Computed values

At the MS-PBEl level, CsCuSe (Cmcm) shows a unit-cell volume (Z = 4) of 526.3 Å³.
At the r²SCAN level, Fe12CoNiPt2 (I4/mmm) shows a unit-cell volume of 393.0 Å³, a number of atoms in the cell of 32 and a volume per atom of 12.28 Å³.
According to PBEsol, Ca8Te3SeCl8 (C2/m) has a unit-cell volume (40 atoms) of 1080 Å³ and a volume per atom of 27.00 Å³.
At the r²SCAN+rVV10 level, InSbS3 (Pnma) shows a unit-cell volume (20 atoms) of 473.4 Å³.
At the r²SCAN+rVV10 level, rhodium ditelluride (Pnnm) shows a unit-cell volume of 142.9 Å³ and a number of atoms in the cell of 6.
According to LDA, NaAgCl2 (P-3m1) has a unit-cell volume of 241.7 Å³ and a number of formula units Z of 3.
According to r²SCAN, Ni3Cu2Pb (P4/nmm) has a unit-cell volume of 172.4 Å³ and a number of atoms in the cell of 12.
According to vdW-DF-C09, LaAuGa2Al4 (P4/mmm) has a unit-cell volume of 155.9 Å³ and a number of formula units Z of 1.
At the r²SCAN level, Ga3Al2N5 (Imm2) shows a unit-cell volume of 219.8 Å³ and a number of formula units Z of 2.
At the r²SCAN+U level, CoTiO3 (R-3) shows a unit-cell volume (hexagonal axes, Z = 6) of 310.5 Å³.
At the PET-OMat-S (machine-learned potential) level, CdHg2ZnTe4 (P-4m2) shows a unit-cell volume of 278.7 Å³ and a number of atoms in the cell of 8.
According to optB88-vdW, Ga4PAs3 (Amm2) has a unit-cell volume of 374.9 Å³ and a number of atoms in the cell of 16.
According to PET-OMAD-S (machine-learned potential), germanium(II) sulfide (R3m) has a unit-cell volume (hexagonal axes, 6 atoms) of 117.0 Å³ and a volume per atom of 19.49 Å³.
At the r²SCAN+rVV10 level, MgNi5As4 (Amm2) shows a unit-cell volume (20 atoms) of 279.0 Å³ and a volume per atom of 13.95 Å³.
At the SevenNet-0 (machine-learned potential) level, GaAlSb2 (Cm) shows a unit-cell volume of 483.0 Å³ and a number of formula units Z of 4.
According to PET-OMat-S+D3(BJ) (machine-learned potential), CsAgP2S6 (Imm2) (remark: doubtful: it relaxed to a cell whose proportions differ from the given one's by over 8%) has a unit-cell volume of 527.9 Å³ and a number of atoms in the cell of 20.